DFT results

DFT-HSE06 gives monoclinic Cd1 Hg1 Se2 [Cm, no. 8] (remark: doubtful: it includes the strain energy of another functional's geometry) a ΔE_mix vs. P63mc CdSe and P63mc HgSe of 3.073 meV atom⁻¹.